First-principles data

Calculations on RbAg2F5 [C2/c, monoclinic] with DFT-r2SCAN yield a me* (DOS) of 4.9 m_e, an effective density of states in the conduction band at 300 K of 2.8e+20 cm⁻³, an energy distance to the next-lowest conduction band with the same spin orientation of 0.20 eV, a mh* of 5.6 m_e, a hole density-of-states effective mass of 8.1 m_e and a hole effective density of states (Nv) at 300 K of 5.8e+20 cm⁻³.
Calculations on Li2PbGeBr6 [R3, rhombohedral] with r²SCAN+rVV10 yield a me* (DOS) of 5.1 m_e, an effective density of states in the conduction band at 300 K of 2.9e+20 cm⁻³, an energy distance from the lowest conduction band to the next of 0.03 eV, a mh* of 1.3 m_e, a hole density-of-states effective mass of 1.3 m_e and a hole effective density of states (Nv) at 300 K of 3.6e+19 cm⁻³.
Calculations on Fe4O3F5 [Cmcm, orthorhombic] with r²SCAN+U yield a me* (DOS) of 15 m_e, an effective density of states in the conduction band at 300 K of 1.4e+21 cm⁻³, an energy distance to the next-lowest conduction band with the same spin orientation of 0.00 eV, an energy of the opposite-spin conduction band minimum above the CBM of 0.12 eV, a mh* of 13 m_e and a hole density-of-states effective mass of 9.5 m_e.
With DFT-r2SCAN, we obtain for Rb2K3RuO6 [C2/m, monoclinic] a me* (DOS) of 8.3 m_e, an effective density of states in the conduction band at 300 K of 6e+20 cm⁻³, an energy distance to the next-lowest conduction band with the same spin orientation of 0.01 eV, a mh* of 11 m_e, a hole density-of-states effective mass of 13 m_e and a hole effective density of states (Nv) at 300 K of 1.1e+21 cm⁻³.
With r²SCAN+rVV10, we obtain for C22H28I4N4O2PtS2 [P-1, triclinic] a me* (DOS) of 2.0 m_e, an effective density of states in the conduction band at 300 K of 7.1e+19 cm⁻³, an energy distance from the lowest conduction band to the next of 0.55 eV, a mh* of 1.9 m_e, a hole density-of-states effective mass of 3.8 m_e and a hole effective density of states (Nv) at 300 K of 1.8e+20 cm⁻³.
Calculations on Rb2WBr4F2 [C2/m, monoclinic] with r²SCAN+U+rVV10 yield a me* (DOS) of 12 m_e, an effective density of states in the conduction band at 300 K of 1e+21 cm⁻³, an energy distance to the next-lowest conduction band with the same spin orientation of 0.99 eV, a mh* of 5.3 m_e, a hole density-of-states effective mass of 5.3 m_e and a hole effective density of states (Nv) at 300 K of 3.1e+20 cm⁻³.
Calculations on Tl2Cu2ZrSe4 [C2/m, monoclinic] with DFT-r2SCAN yield a me* (DOS) of 0.61 m_e, an effective density of states in the conduction band at 300 K of 1.2e+19 cm⁻³, an energy distance from the lowest conduction band to the next of 0.95 eV, a mh* of 0.83 m_e, a hole density-of-states effective mass of 1.7 m_e and a hole effective density of states (Nv) at 300 K of 5.6e+19 cm⁻³.
With r²SCAN+rVV10, we obtain for CsNa2BiCl6 [R3] a me* (DOS) of 1.2 m_e, an effective density of states in the conduction band at 300 K of 3.3e+19 cm⁻³, an energy distance from the lowest conduction band to the next of 0.28 eV, a mh* of 8.6 m_e, a hole density-of-states effective mass of 13 m_e and a hole effective density of states (Nv) at 300 K of 1.2e+21 cm⁻³.
Calculations on Mg3MnN3 [Cmcm, orthorhombic] with DFT-r2SCAN yield a me* (DOS) of 4.8 m_e, an effective density of states in the conduction band at 300 K of 2.7e+20 cm⁻³, an energy distance to the next-lowest conduction band with the same spin orientation of 0.01 eV, a mh* of 0.79 m_e, a hole density-of-states effective mass of 4.9 m_e and a hole effective density of states (Nv) at 300 K of 2.7e+20 cm⁻³.
Calculations on KBeCrO3 [P21/m, monoclinic] with r²SCAN+U yield a me* (DOS) of 6.6 m_e, an effective density of states in the conduction band at 300 K of 4.2e+20 cm⁻³, an energy distance to the next-lowest conduction band with the same spin orientation of 0.15 eV, a mh* of 7.1 m_e, a hole density-of-states effective mass of 6.2 m_e and a hole effective density of states (Nv) at 300 K of 3.9e+20 cm⁻³.
With DFT-r2SCAN, we obtain for KC4O2F2 [P2/c] a me* (DOS) of 2.5 m_e, an effective density of states in the conduction band at 300 K of 9.7e+19 cm⁻³, an energy distance from the lowest conduction band to the next of 0.04 eV, a mh* of 20 m_e, a hole density-of-states effective mass of 16 m_e and a hole effective density of states (Nv) at 300 K of 1.6e+21 cm⁻³.
Calculations on Fr3H2F [Immm] with r²SCAN+rVV10 yield a me* (DOS) of 2.1 m_e, an effective density of states in the conduction band at 300 K of 7.6e+19 cm⁻³, an energy distance from the lowest conduction band to the next of 0.51 eV, a mh* of 1.2 m_e, a hole density-of-states effective mass of 2.5 m_e and a hole effective density of states (Nv) at 300 K of 9.7e+19 cm⁻³.